Calculated properties

Compound, Space group, System, Functional, Volume [Å³/atom]
intermetallic Ti₄IrAl, "C2/m, monoclinic", -, r²SCAN, 15.9
Ra2TeSe, R-3m, -, r²SCAN+rVV10, 43.0
SnGe, C2/m, -1.6% biaxial strain in the (001) plane, GFN1-xTB (tight binding), 27.8
In₅P₃S₃, "Cm, monoclinic", -, r²SCAN+rVV10, 26.0
AlGeP, "P3m1, trigonal", -, r²SCAN, 21.4
MnCmGe₂O₇, "Cmme, orthorhombic", -, r²SCAN+U, 11.8
HfTi₃Si₂C₆, "P3m1, trigonal", -, WC, 12.5
ZrRh2Li, P4/mmm, -, HSE12, 14.7